Simulation summary

According to PBEsol, Mg2CdZn2Se5 (space group I-4m2) has a cell volume V (20 atoms) of 499.0 Å³.